Simulation summary

Ta2Sn3S6Se4 (space group P3m1), pressure: 1 GPa
functional: r²SCAN+rVV10
V/N: 22.2 A^3/atom

PbZr0.25Ti0.75O3/K0.5Ag0.5NbO3 heterojunction on SrTiO3(001)
functional: a dielectric-dependent hybrid+SOC
remark: this method failed a lab check: barrier for electrons
conduction band lineup (second layer measured from the first layer): -0.462 eV

ordered Hg0.5Cd0.5O (space group C2/m), mobile holes (h⁺)
functional: r²SCAN+SOC
remark: The undoped crystal's own electrons and holes change the coefficient by 10 μV/K or more up to 10¹⁸ per cm³ at 900 K, and the second set's often at heavier doping and lower temperature too. Those values hang on the gap, and on giving electrons and holes the same relaxation time. r2SCAN usually makes a gap too narrow. HSE06 gives these bands a gap of 1.97 eV
peak relaxation-time-normalized power factor at 300 K: 46 ×10¹⁰ W/(m K² s)
peak relaxation-time-normalized power factor at 600 K: 92 ×10¹⁰ W/(m K² s)
peak relaxation-time-normalized power factor at 900 K: 120 ×10¹⁰ W/(m K² s)

CdInAsS (space group Pca21)
functional: DFT-HSE06
theoretical band gap: 1.25 eV

m-hafnium oxide, defect pair of fluorine incorporated on the oxygen sublattice and a vacancy on the oxygen sublattice (FO–VO)
functional: DFT-HSE06
(+3/+2) defect level above the top of the valence band: 3.49 eV
(+3/+2) defect level below the bottom of the conduction band: 2.20 eV
(+2/+1) defect level above the top of the valence band: 3.76 eV
(+2/+1) defect level below the bottom of the conduction band: 1.92 eV
(+1/0) defect level above the top of the valence band: 5.00 eV
(+1/0) defect level below the bottom of the conduction band: 0.68 eV

Mg5Pt intermetallic (space group Pmma)
functional: DFT-r2SCAN
Im ε_inter at ħω = 3 eV: 4.3
Im ε_inter at ħω = 5 eV: 2.1

Ag2In2SeS3 (space group C2), +1% biaxial strain in the (001) plane
functional: DFT-PBEsol
V/N: 24.8 A^3/atom

Sc5Ag4Ga (space group P4/mmm)
functional: DFT-r2SCAN
shortest Sc–Ga distance: 2.91 Å
shortest Sc–Ag distance: 2.94 Å

SrIr3Sn2 intermetallic (space group P6/mmm)
functional: DFT-r2SCAN
resistivity–mean free path product along the worst axis: 36.4 ×10⁻¹⁶ Ω m²

(010)-oriented CdPbAsP surface (space group Cc), film thickness 8.6 Å
functional: DFT-r2SCAN
surface ionization potential (IP): 5.16 eV

NbMoAs4 (space group Cm)
functional: DFT-r2SCAN
formation energy from the elements: -0.42 eV/atom

manganese nickel silicide Mn5NiSi6 (space group P21/m)
functional: r²SCAN+DMFT at 600 K with a fixed double counting, paramagnetic
DMFT gap in the paramagnetic phase: 0.0 eV
max. local √⟨m_z²⟩ (DMFT): 2.17 μ_B
maximum persistent local moment μ_loc (one Cartesian component, paramagnetic DMFT): 1.09 μ_B

Eu2Mn(BO3)2 (space group C2/m)
functional: r²SCAN+U
5d-projected electron count per Eu site in the occupied bands: 0.8
barycentre of the filled part of the Eu 5d band referenced to the valence band edge E_v: -6.80 eV
4f-projected electron count per Eu site in the occupied bands: 6.9
barycentre of the filled part of the Eu 4f band referenced to the valence band edge E_v: -0.22 eV
3d-projected electron count per Mn site in the occupied bands: 5.2
barycentre of the filled part of the Mn 3d band referenced to the valence band edge E_v: -5.05 eV

Ba3La3YSe8 (space group R-3m)
functional: r²SCAN+rVV10
Ba-site V_zz: -5.67 ×10²¹ V/m²
electric field gradient asymmetry η at the barium nucleus: 0.10
Ba quadrupolar coupling constant C_Q (absolute value): 32.4 MHz
frequency of the uppermost Ba NQR line: 16.2 MHz
La-site V_zz: -2.80 ×10²¹ V/m²
electric field gradient asymmetry η at the lanthanum nucleus: 0.81

wurtzite zinc selenide, -4.5% (10-10) biaxial strain
functional: PBEsol+D3(BJ)
lowest optical phonon frequency at Γ (imaginary shown as negative): 36.74 cm⁻¹
average electronic part of the relative permittivity: 7.257
orientationally averaged refractive index in the long-wavelength limit: 2.694
experimental value: unstrained ZnSe (F-43m): electronic permittivity = 5.7, refractive index = 2.62 (average index)

VCoGa intermetallic (space group P63/mmc)
functional: DFT-r2SCAN
partial DOS of V 3d states at E_F per eV and V atom: 0.95
partial DOS of Co 3d states at E_F per eV and Co atom: 0.66
partial DOS of Ga 4s states at E_F per eV and Ga atom: 0.005
partial DOS of Ga 4p states at E_F per eV and Ga atom: 0.13

yttrium silver tin selenide YAgSnSe3 (space group P3m1)
functional: r²SCAN+rVV10
shear modulus of elasticity: 17 GPa
modulus of elasticity: 46 GPa

vanadium platinum germanide VPt5Ge (space group P4/mmm)
functional: DFT-r2SCAN
mean Bader basin volume V_Bader of V: 9.2 Å3
mean Bader basin volume V_Bader of Pt: 17.7 Å3
mean Bader basin volume V_Bader of Ge: 11.2 Å3

GaPSe4 (space group P-42c), pressure: 1 GPa
functional: r²SCAN+D3(BJ)
lowest optical phonon frequency at Γ (imaginary shown as negative): 51.00 cm⁻¹

lanthanum iron germanide LaFeGe (space group P4/nmm)
functional: DFT-r2SCAN
Ge-site V_zz: 1.75 ×10²¹ V/m²
electric field gradient asymmetry η at the germanium nucleus: 0.07
Ge quadrupolar coupling constant C_Q (absolute value): 8.28 MHz
frequency of the uppermost Ge NQR line: 1.38 MHz

NiPdGe2 (space group Pmc21)
functional: DFT-r2SCAN
plasma frequency ω_p: 4.86 eV
square root of the mean-square Fermi velocity: 7.00 ×10⁵ m/s
resistivity–mean free path product (ρλ): 15.2 ×10⁻¹⁶ Ω m²
minimum plasma frequency: 4.18 eV
maximum Drude plasma frequency: 5.20 eV
product of bulk resistivity and mean free path (ρ_0λ) along the optimal axis: 12.6 ×10⁻¹⁶ Ω m²

HfNb2Re3 intermetallic (space group P4/mmm)
functional: DFT-r2SCAN
Hf-site V_zz: 0.77 ×10²¹ V/m²
electric field gradient asymmetry η at the hafnium nucleus: 0.00
Hf quadrupolar coupling constant C_Q (absolute value): 62.8 MHz
frequency of the uppermost Hf NQR line: 13.5 MHz
Nb-site V_zz: -0.19 ×10²¹ V/m²
electric field gradient asymmetry η at the niobium nucleus: 0.00

Ba4PdAg3 (space group Pmm2)
functional: DFT-r2SCAN
Im ε_inter at ħω = 3 eV: 7.1
Im ε_inter at ħω = 5 eV: 2.8

Mg3Pt4Ga (space group I4/mmm)
functional: DFT-r2SCAN
shear modulus of elasticity: 75.6 GPa
modulus of elasticity: 195 GPa
Poisson's ratio ν: 0.29
ρ: 12.6 g cm⁻³
bulk modulus B: 153 GPa
universal anisotropy: 0.36

cesium niobium nitride CsNbN2 (space group Fd-3m), mobile holes (h⁺)
functional: r²SCAN+SOC
peak relaxation-time-normalized power factor at 300 K: 36 ×10¹⁰ W/(m K² s)
peak relaxation-time-normalized power factor at 600 K: 56 ×10¹⁰ W/(m K² s)
peak relaxation-time-normalized power factor at 900 K: 68 ×10¹⁰ W/(m K² s)

Hg3UTe2Cl6 (space group P21/c)
functional: r²SCAN+rVV10
magnetic moment: 0.17 μ_B/atom

titanium rhodium silicide TiRh5Si (space group P4/mmm)
functional: DFT-r2SCAN
average interband contribution to Im(ε) in the 800–2500 nm range: 45

indium gallium selenide InGaSe3 (space group P63/mmc)
functional: r²SCAN+D3(BJ)
remark: doubtful: it includes the strain energy of another functional's geometry
formation energy from the elements: -0.52 eV/atom

CuSiB6 (space group Cmce)
functional: DFT-HSE06
V/N: 8.9 A^3/atom

Sr2Ag3AuZn4 intermetallic (space group P-4m2)
functional: DFT-r2SCAN
Im ε_inter at ħω = 3 eV: 4.1
Im ε_inter at ħω = 5 eV: 3.9

AgCuSn intermetallic (space group F-43m), (110) facet, film thickness 8.6 Å
functional: optB86b-vdW
remark: doubtful
electron work function: 4.54 eV

PaNbO5 (space group Pnma)
functional: DFT-r2SCAN
B_0: 190 GPa